Simulation summary

With PET-OMat-S (machine-learned potential), we obtain for Al4 As1 P1 Sb2 [#42] a unit-cell volume of 1655 Å³, a number of formula units Z of 8 and a volume per atom of 25.86 Å³.